Task: estimate the MACE-MPA-0 (machine-learned potential) result for InS (Fm-3m, cubic).
Answer: volume of the unit cell (Z = 4) 180.6 Å³

Q: What does SevenNet-0 (machine-learned potential) give for Zr2TiCu (P4/mmm, tetragonal) (remark: doubtful: it relaxed to a cell whose proportions differ from the given one's by over 8%)?
A: The volume of the unit cell is 76.67 Å³, the number of atoms in the cell is 4 and the volume per atom is 19.17 Å³.

Q: What does DFT-r2SCAN give for NiPt2Zn (P4/mmm, tetragonal)?
A: The cell volume V is 54.29 Å³ and the number of formula units Z is 1.

Q: What does SevenNet-l3i5 (machine-learned potential) give for Mn2AlB2 MAB phase?
A: The conventional cell volume is 90.95 Å³ and the number of formula units Z is 2.